First-principles data

| Compound | Symmetry | Method | Result |
|---|---|---|---|
| MgSnSb₂ | R3m, no. 160 | SevenNet-0 (machine-learned potential) | unit cell volume (hexagonal axes) 429.7 Å³; number of formula units Z 3 |
| NbIrIn | P-62m, no. 189 | SG4 | unit cell volume (Z = 3) 151.9 Å³ |
| MgPt₅ | Cmmm, no. 65 | DFT (r2SCAN) | unit cell volume (Z = 2) 182.4 Å³ |
| PdAuSn₄ | P4/mmm, no. 123 | DFT (r2SCAN) | unit cell volume (Z = 1) 144.5 Å³ |
| BaSrCdB2O6 | Cm | SevenNet-0 (machine-learned potential) | unit cell volume (Z = 2) 299.3 Å³ |
| ScWN₃ | R3c, no. 161 | DFT (r2SCAN) | unit cell volume (hexagonal axes, Z = 6) 346.8 Å³ |
| Mg₂HgZnO₄ | P4/mmm, no. 123 | DFT (LDA) | unit cell volume 87.82 Å³; number of formula units Z 1 |
| GaInO₃ | R-3, no. 148 | PET-MAD-S 1.6 (machine-learned potential) | unit cell volume (hexagonal axes, Z = 6) 333.9 Å³ |
| MnNiN₂ | I-42d, no. 122 | DFT-PBEsol | unit cell volume 152.1 Å³; number of atoms in the cell 16 |
| SrLaNi₂ | Amm2, no. 38 | DFT (r2SCAN) | unit cell volume (8 atoms) 201.1 Å³ |
| Rh₈Co | I4/mmm, no. 139 | PET-OMat-S (machine-learned potential) | unit cell volume 247.5 Å³; number of atoms in the cell 18 |
| Sc₄NiAg₃ | P4/mmm, no. 123 | DFT (r2SCAN) | unit cell volume 150.3 Å³; number of atoms in the cell 8 |